DFT results

Re₄W₄V (I4/mmm, No. 139) by r²SCAN => conventional cell volume (18 atoms) 271.8 Å³
Ta2AsP3 (P1) by PBEsol => conventional cell volume 96.77 Å³, number of formula units Z 1
Zr₅Si₂Sb (I4/mcm, No. 140) by r²SCAN => conventional cell volume 647.0 Å³, number of atoms in the cell 32
Ga₂Al₆P₇Sb (Cm, No. 8) by SevenNet-0 (machine-learned potential) => conventional cell volume 694.2 Å³, number of formula units Z 2
ordered Mg₀.₅Cd₀.₅Se (Pmmn, No. 59) by LDA => conventional cell volume (8 atoms) 166.5 Å³
Bi₄SnAl₂Zn (I4̄2m, No. 121) by LDA => conventional cell volume (Z = 2) 517.9 Å³, volume per atom 32.37 Å³
Sn4S2SeTe (Pm) by optB86b-vdW => conventional cell volume 218.2 Å³, number of formula units Z 1
Mn₈Mg₄Ba₅K₂As₁₂ (P3̄m1, No. 164) by r2SCAN+rVV10 => conventional cell volume 796.4 Å³, number of atoms in the cell 31
KYTe₂O₆ (Pnma, No. 62) by revTPSS => conventional cell volume (Z = 4) 711.2 Å³
PbSiP₂ (R3m, No. 160) by rev-vdW-DF2 => conventional cell volume (hexagonal axes) 315.2 Å³, number of formula units Z 3, volume per atom 26.27 Å³
NaMoRe2O6 (P63/mcm) by r²SCAN => conventional cell volume (20 atoms) 248.4 Å³, volume per atom 12.42 Å³
CdPt₅ (P4/mmm, No. 123) by r²SCAN => conventional cell volume 94.87 Å³, number of formula units Z 1
SnCu₂Ag (Amm2, No. 38) by PET-MAD-S 1.6 (machine-learned potential) => conventional cell volume 252.3 Å³, number of formula units Z 4
ordered In₀.₅Ga₀.₅N (I4̄2d, No. 122) by r²SCAN => conventional cell volume 214.0 Å³, number of atoms in the cell 16, volume per atom 13.38 Å³
Ni₂Ti₄O (Fd3̄m, No. 227) by BEEF-vdW => conventional cell volume (112 atoms) 1466 Å³
InCuBi₂O₆ (P2/c, No. 13) by r2SCAN+rVV10 => conventional cell volume (Z = 2) 274.2 Å³
Ba3Ti2SnO9 (P4/mmm) by rigid-ion Morse (force field) => conventional cell volume (Z = 1) 198.6 Å³, volume per atom 13.24 Å³
HfZr2N4 (Fd-3m) by r²SCAN => conventional cell volume 755.4 Å³, number of formula units Z 8, volume per atom 13.49 Å³
niobium monosulfide (NbS) (P6̄m2, No. 187) by rev-vdW-DF2 => conventional cell volume 31.51 Å³, number of atoms in the cell 2
PdPt₅ (P4/mmm, No. 123) by MACE-MPA-0 (machine-learned potential) => conventional cell volume (6 atoms) 93.84 Å³, volume per atom 15.64 Å³
Ta2InC (P63/mmc) by r²SCAN => conventional cell volume 124.2 Å³, number of atoms in the cell 8
AuK₄Rb₂O (P1, No. 1) by r²SCAN => conventional cell volume 381.4 Å³, number of formula units Z 1, volume per atom 47.68 Å³
Cu₁₅Pd (P6̄m2, No. 187) by r²SCAN => conventional cell volume (16 atoms) 187.5 Å³
PbBaNCl (Pmm2, No. 25) by PBEsol => conventional cell volume (Z = 1) 105.2 Å³
Cu₂Rh₃Lu₃Mg (Amm2, No. 38) by PET-OMAD-S (machine-learned potential) => conventional cell volume (18 atoms) 315.1 Å³, volume per atom 17.50 Å³
AlTa (P6̄m2, No. 187) by PBE => conventional cell volume 34.55 Å³, number of formula units Z 1, volume per atom 17.28 Å³
Ru₂MoNb₃ (P4/mmm, No. 123) by LDA => conventional cell volume 93.37 Å³, number of formula units Z 1, volume per atom 15.56 Å³
ordered Cd₀.₅Zn₀.₅O (R3̄m, No. 166) by PBE => conventional cell volume (hexagonal axes, 12 atoms) 142.5 Å³, volume per atom 11.88 Å³
zinc sulfide (ZnS) (P3m1, No. 156) by MACE-MPA-0 (machine-learned potential) => conventional cell volume (Z = 8) 323.6 Å³
PdLi₂Sb (F4̄3m, No. 216) by WC => conventional cell volume 253.0 Å³, number of atoms in the cell 16
Cu₅La (F4̄3m, No. 216) by PBEsol => conventional cell volume (Z = 4) 355.0 Å³
GaVF3 (Imma) by r2SCAN+U => conventional cell volume (20 atoms) 278.2 Å³